Y2Pd3ZnSn4 [P-4m2] by r2SCAN meta-GGA => ⟨V_Bader⟩(Y) 17.6 Å³, ⟨V_Bader⟩(Pd) 23.2 Å³, ⟨V_Bader⟩(Zn) 16.3 Å³, ⟨V_Bader⟩(Sn) 23.4 Å³